Simulation summary

Hf-Rh-Bi compound HfRhBi (space group F4̄3m); DFT (r2SCAN); isochoric molar heat capacity at 50 K 28.2 J/(mol K); isochoric molar heat capacity at 100 K 54.9 J/(mol K); isochoric molar heat capacity at 200 K 69.0 J/(mol K); isochoric molar heat capacity at 298 K 72.0 J/(mol K); isochoric molar heat capacity at 600 K 74.1 J/(mol K); isochoric molar heat capacity at 1000 K 74.7 J/(mol K)